First-principles data

niobium cobalt arsenide (NbCo2As3) (space group P-6m2)
functional: r²SCAN+rVV10
remark: the magnetic order is undecided
largest atomic magnetic moment: 0.34 Bohr magnetons
μ0M: 0.00 T
absolute spin polarisation at the Fermi level: 0.00 %
lowest energy among non-FM spin configurations, referenced to FM: -1 meV per magnetic atom

NiTeO4 (space group P21/c)
functional: r²SCANh
largest atomic magnetic moment: 1.70 Bohr magnetons
μ0M: 0.00 T
lowest energy among non-FM spin configurations, referenced to FM: -17 meV per magnetic atom

magnesium molybdenum oxide (MgMoO3) (space group Pnma)
functional: r²SCAN+U
largest atomic magnetic moment: 1.13 Bohr magnetons
μ0M: 0.00 T
lowest energy among non-FM spin configurations, referenced to FM: -10 meV per magnetic atom

bismuth chromium sulfide (Bi2CrS4) (space group P-1)
functional: r²SCAN+rVV10
remark: the magnetic order is undecided
largest atomic magnetic moment: 2.67 Bohr magnetons
μ0M: 0.00 T
absolute spin polarisation at the Fermi level: 0.00 %
lowest energy among non-FM spin configurations, referenced to FM: -11 meV per magnetic atom

yttrium cobalt titanium iodide (YCoTiI7) (space group C2/m)
functional: r²SCAN+U+rVV10
largest atomic magnetic moment: 2.57 Bohr magnetons
μ0M: 0.00 T
lowest energy among non-FM spin configurations, referenced to FM: -15 meV per magnetic atom

thallium copper fluoride (TlCuF6) (space group Fm-3m)
functional: r2SCAN
largest atomic magnetic moment: 1.19 Bohr magnetons
μ0M: 0.00 T
lowest energy among non-FM spin configurations, referenced to FM: -90 meV per magnetic atom